Simulation summary

* N₄SrTi₂Zn (space group P4mm): r2SCAN-L unit-cell volume 107.8 Å³, number of formula units Z 1, volume per atom 13.48 Å³